Computed values

compound  space group  functional  result
Ba2YGaTe5  #36  r2SCAN+rVV10  electron effective mass along a 0.14 m0; electron m* (∥ c) 0.26 m0; electron effective mass along b 1.2 m0
Ba5Sb2O9(O2)  #15  r2SCAN meta-GGA  electron effective mass me* at 5° from c 0.56 m0; electron effective mass along b 0.93 m0; me* at 5° from the (100) plane normal 2.1 m0
NaLiTeSe3  #11  r2SCAN+rVV10  electron effective mass along b 0.12 m0; electron effective mass me* at 4° from c 0.36 m0; me* at 4° from the (100) plane normal 0.65 m0
SrCeN2  R-3m  r2SCAN meta-GGA  electron effective mass in the ab plane 12 m0; electron m* (∥ c) 4.7 m0
HgNi2Br6  P-31m  r2SCAN+U+rVV10  electron effective mass in the ab plane 15 m0; electron m* (∥ c) 50 m0
BaYSi4N7  #186  r2SCAN meta-GGA  electron effective mass in the ab plane 0.46 m0; electron m* (∥ c) 0.65 m0
C12H8CdN8S2  #2  r2SCAN+rVV10  electron mass 12° off the [10−1] direction 3.1 m0; electron mass 23° off the [101] direction 6.2 m0; electron effective mass at 13° from the normal to the ac plane 22 m0
Cu2Co3Mn3O16  #8  r2SCAN+U  me* at 8° from the (100) plane normal 10 m0; electron effective mass along b 17 m0; electron effective mass me* at 8° from c 21 m0
FrLiNd2O4  #63  r2SCAN meta-GGA  electron effective mass along a 0.34 m0; electron effective mass along b 1.0 m0; electron m* (∥ c) 1.2 m0
Cs3TlV2Br9  #12  r2SCAN+U+rVV10  electron mass 17° off the [101] direction 13 m0
KTlZn2Cl8  C2/m  r2SCAN+rVV10  electron effective mass along b 0.68 m0; electron effective mass along [101] 2.2 m0; electron mass 7° off the [10−1] direction 3.0 m0
BaB2C2  #140  r2SCAN meta-GGA  electron effective mass in the ab plane 0.58 m0; electron m* (∥ c) 1.4 m0
SrCa2AsCl3  #123  r2SCAN+rVV10  electron effective mass in the ab plane 0.51 m0; electron m* (∥ c) 0.66 m0
ordered Sr0.8Ca0.2O  #87  r2SCAN meta-GGA  electron effective mass in the ab plane 0.55 m0; electron m* (∥ c) 0.52 m0
K3CdH5  #140  r2SCAN meta-GGA  electron effective mass in the ab plane 0.86 m0; electron m* (∥ c) 0.53 m0
Ag2RuBr4F2  C2/m  r2SCAN+rVV10  electron mass 22° off the [10−1] direction 3.5 m0; electron effective mass along b 3.5 m0; electron mass 10° off the [101] direction 9.8 m0
KBeAs  P-6m2  r2SCAN meta-GGA  electron effective mass in the ab plane 0.46 m0; electron m* (∥ c) 0.71 m0
β-ZnB4O7  -  r2SCAN meta-GGA  electron m* (∥ c) 0.50 m0; electron effective mass along a 0.75 m0; electron effective mass along b 0.95 m0
C38H30N2O2  P-1  r2SCAN+rVV10  electron effective mass at 6° from the a axis 5.3 m0; electron effective mass at 6° from the normal to the ac plane 36 m0
K2NaScCl6  #14  r2SCAN+rVV10  effective mass of electrons at an angle of 8° to the normal of the ab plane 10 m0; electron effective mass along b 12 m0; electron effective mass at 8° from the a axis 21 m0
CsTcH2F8  #2  r2SCAN meta-GGA  electron effective mass at 7° from the a axis 42 m0
Mn3Pa2O8  #12  r2SCAN+U  electron effective mass along b 2.0 m0; electron m* (∥ c) 2.5 m0; electron effective mass m* parallel to the reciprocal axis a* 44 m0
BaMnS2  #129  r2SCAN+rVV10  electron effective mass in the ab plane 0.95 m0; electron m* (∥ c) 2.8 m0
Mn(CO3)2  #148  r2SCAN+U+rVV10  electron effective mass in the ab plane 8.2 m0
Li2SrGeSe4  #121  r2SCAN meta-GGA  electron effective mass in the ab plane 0.44 m0; electron m* (∥ c) 0.36 m0
Ca2SnTe3  #71  r2SCAN+rVV10  electron effective mass along b 0.049 m0; electron effective mass along a 1.7 m0; electron m* (∥ c) 7.9 m0
Ag2ZnAlF7 weberite  -  r2SCAN meta-GGA  electron effective mass along a 0.53 m0; electron effective mass along b 0.55 m0; electron m* (∥ c) 0.55 m0
CsGaAsH  P3m1  r2SCAN+rVV10  electron effective mass in the ab plane 0.080 m0; electron m* (∥ c) 0.65 m0
C25H35NO4  #1  r2SCAN+rVV10  electron effective mass along b 4.6 m0
C26H24N6O4  #2  r2SCAN+rVV10  electron mass 15° off the [1−10] direction 5.2 m0; electron mass 9° off the [110] direction 26 m0
TlMnScTe3  #63  r2SCAN+rVV10  electron m* (∥ c) 1.3 m0; electron effective mass along a 2.6 m0; electron effective mass along b 2.8 m0
CeCrN2H  #123  r2SCAN meta-GGA  electron effective mass in the ab plane 9.2 m0; electron m* (∥ c) 0.28 m0